Q: What does r2SCAN with HSE06 band edges give for In on the Sn site (In_Sn) in SrZnSn(PO4)2 [P-1]?
A: The emission width at 300 K (electron capture at charge 0) is 0.73 eV.

Q: What does r2SCAN with HSE06 band edges give for P on Se's site in TlPt2Se3 [P-3m1]?
A: The emission width at 300 K (electron capture at charge 0) is 0.23 eV.

Task: estimate the r2SCAN+rVV10 with HSE06 band edges result for Ga on Al's site in Sr2GaAlSe5 [Cmc21].
Answer: emission width at 300 K (hole capture at charge -1) 0.39 eV

Q: What does hybrid DFT (HSE06) give for Cr on Ta's site in B-Ta2O5 [C2/c]?
A: The emission width at 300 K (electron capture at charge -1) is 0.79 eV.

Q: What does r2SCAN with HSE06 band edges give for Be on the Al site (Be_Al) in α-quartz-type aluminium phosphate (remark: further charges may be stable)?
A: The emission width at 300 K (electron capture at charge 0) is 0.95 eV.

Task: estimate the r2SCAN with HSE06 band edges result for a H interstitial (H_i) in tetragonal strontium magnesium molybdate (remark: further charges may be stable).
Answer: emission width at 300 K (hole capture at charge 0) 0.65 eV

Task: estimate the r2SCAN with HSE06 band edges result for a P-on-Al antisite (P_Al) in Sr3Al2P4 [C2/c] (remark: further charges may be stable).
Answer: emission width at 300 K (electron capture at charge +2) 0.38 eV

Task: estimate the r2SCAN with HSE06 band edges result for Al on the Hf site (Al_Hf) in HfSnO4 [Cmmm] (remark: further charges may be stable).
Answer: emission width at 300 K (electron capture at charge 0) 0.68 eV

Task: estimate the hybrid DFT (HSE06) result for Mn on the Al site (Mn_Al) in Al2SbAs [P-4m2] (remark: further charges may be stable).
Answer: emission width at 300 K (electron capture at charge 0) 0.24 eV

Q: What does r2SCAN+rVV10 with HSE06 band edges give for Eu on the Ca site (Eu_Ca) in NaCl-type calcium selenide?
A: The emission width at 300 K (electron capture at charge +1) is 0.29 eV.

Task: estimate the r2SCAN with HSE06 band edges result for interstitial Zn (Zn_i) in BaZn2(PO4)2 [P2_1/c] (remark: further charges may be stable).
Answer: emission width at 300 K (hole capture at charge 0) 0.74 eV

Q: What does r2SCAN with HSE06 band edges give for Zr on the Y site (Zr_Y) in YSeF (yttrium fluoroselenide) [P2_1/m] (Wyck. 2e, frac. coords [0.54, 0.25, 0.37])?
A: The emission width at 300 K (hole capture at charge 0) is 0.35 eV.

Q: What does r2SCAN with HSE06 band edges give for O vacancy in Ca3Al2Si3O12 [Ia-3d]?
A: The emission width at 300 K (hole capture at charge 0) is 0.80 eV.

Q: What does r2SCAN+rVV10 with HSE06 band edges give for Cl on the S site (Cl_S) in Tl3SbS3 [R3m]?
A: The emission width at 300 K (hole capture at charge 0) is 0.37 eV.

Q: What does r2SCAN with HSE06 band edges give for C on the N site (C_N) in Y5ScN6 [C2/m] (8j site at (0.24, 0.34, 0.75))?
A: The emission width at 300 K (hole capture at charge -1) is 0.38 eV.

Task: estimate the r2SCAN with HSE06 band edges result for Hf on Mg's site in MgZn7Se8 [F-43m] (remark: further charges may be stable).
Answer: emission width at 300 K (hole capture at charge +1) 0.28 eV

Task: estimate the r2SCAN with HSE06 band edges result for a missing B atom (v_B) in c-boron phosphide (remark: further charges may be stable).
Answer: emission width at 300 K (hole capture at charge -1) 0.21 eV

Q: What does r2SCAN+rVV10 with HSE06 band edges give for Sb on the Te site (Sb_Te) in In2Te3 (indium(III) telluride) [I4_1md] (Wyckoff site 8b, x = 0, y = 0.24, z = 0.23)?
A: The emission width at 300 K (electron capture at charge 0) is 0.31 eV.

Task: estimate the hybrid DFT (HSE06) result for a Si-on-N antisite (Si_N) in β-silicon nitride [P6_3/m] (2c site (1/3, 2/3, 0.25)) (remark: further charges may be stable).
Answer: emission width at 300 K (hole capture at charge -1) 0.63 eV

Q: What does r2SCAN with HSE06 band edges give for Ni on the Nb site (Ni_Nb) in NbO(AsO4) [P4/n] (remark: further charges may be stable)?
A: The emission width at 300 K (hole capture at charge -3) is 0.54 eV.

Q: What does r2SCAN+rVV10 with HSE06 band edges give for a missing Br atom (v_Br) in cesium bismuth bromide perovskite (6i site at (0.16, 0.84, 0.66))?
A: The emission width at 300 K (hole capture at charge 0) is 0.51 eV.

Task: estimate the r2SCAN with HSE06 band edges result for Al on the B site (Al_B) in cristobalite-type boron phosphate [I-4].
Answer: emission width at 300 K (hole capture at charge -2) 1.03 eV

Q: What does r2SCAN with HSE06 band edges give for Fe on the Zn site (Fe_Zn) in wurtzite-kesterite Ag2ZnSiS4?
A: The emission width at 300 K (electron capture at charge +1) is 0.25 eV.

Task: estimate the r2SCAN with HSE06 band edges result for a missing O atom (v_O) in double perovskite Sr2ScSbO6 [P2_1/c] (Wyck. 4e, frac. coords [0.31, 0.23, 0.03]) (remark: further charges may be stable).
Answer: emission width at 300 K (electron capture at charge +1) 0.72 eV

Task: estimate the r2SCAN with HSE06 band edges result for Al on the Zn site (Al_Zn) in Zn3Mo2O9 [P2_1/m] (2a (0, 0, 0)) (remark: further charges may be stable).
Answer: emission width at 300 K (hole capture at charge 0) 0.70 eV

Task: estimate the r2SCAN with HSE06 band edges result for a missing Ga atom (v_Ga) in hexagonal InGaO3.
Answer: emission width at 300 K (hole capture at charge -1) 0.52 eV

Q: What does hybrid DFT (HSE06) give for Hf on the Al site (Hf_Al) in wurtzite aluminum nitride (remark: further charges may be stable)?
A: The emission width at 300 K (hole capture at charge 0) is 0.67 eV.

Q: What does r2SCAN with HSE06 band edges give for Pb on the Zn site (Pb_Zn) in ZnInGaO4 (indium gallium zinc oxide) [R3m] (remark: further charges may be stable)?
A: The emission width at 300 K (hole capture at charge +1) is 0.59 eV.

Q: What does r2SCAN+rVV10 with HSE06 band edges give for interstitial Te (Te_i) in MgCd3Te4 [P-43m]?
A: The emission width at 300 K (electron capture at charge +1) is 0.25 eV.

Task: estimate the r2SCAN with HSE06 band edges result for interstitial O (O_i) in Sr2CaO3 [P-3m1].
Answer: emission width at 300 K (hole capture at charge -2) 0.65 eV

Q: What does r2SCAN with HSE06 band edges give for C on O's site in Hf3O3N2 [Cmcm] (site 4c at 0 0.75 0.25) (remark: further charges may be stable)?
A: The emission width at 300 K (electron capture at charge +4) is 0.64 eV.

Q: What does r2SCAN+rVV10 with HSE06 band edges give for In on the Sn site (In_Sn) in CaSn2F6 [P-1] (2i site at (0.49, 0.24, 0.13))?
A: The emission width at 300 K (electron capture at charge 0) is 0.64 eV.